Calculated properties

Formula & Symmetry & Case & Method & Remark & Result \\
\hline
cubic Y4Rh7As6 & Im-3m & - & r2SCAN & - & elastic constant (C11) 214 GPa; elastic constant (C12) 115 GPa; elastic constant (C44) 76.2 GPa \\
ZrAl3-type Pd3In & - & +1% uniaxial strain along [001] & HSE06 & - & density of states within about 0.2 eV of the Fermi level 0.139 states/eV per atom; energy relative to the unstrained cell 0.413 meV/atom; uniaxial stress, positive in tension 0.766 GPa \\
Nb4Ta3TiSi4 & C2/m & - & r²SCAN+SOC & - & formation energy -0.54 eV/atom \\
La3Si3Cl2 & C2/m & - & r²SCAN+SOC & The undoped crystal's own electrons and holes change the coefficient by 10 μV/K or more up to 10²¹ per cm³ at 300 K, up to 10²¹ at 600 K and up to 10²¹ at 900 K, and the second set's often at heavier doping and lower temperature too. Those values, of which some even have their sign reversed, hang on the overlap, and on giving electrons and holes the same relaxation time. r2SCAN can close a real gap. HSE06 gives these bands no gap & undoped conductivity over relaxation time (best conducting, 300 K) 170 ×10¹⁸ per Ω m s; undoped conductivity over relaxation time (best conducting, 600 K) 160 ×10¹⁸ per Ω m s; undoped conductivity over relaxation time (best conducting, 900 K) 160 ×10¹⁸ per Ω m s; undoped conductivity over relaxation time (second, 300 K) 33 ×10¹⁸ per Ω m s; undoped conductivity over relaxation time (second, 600 K) 34 ×10¹⁸ per Ω m s; undoped conductivity over relaxation time (second, 900 K) 37 ×10¹⁸ per Ω m s \\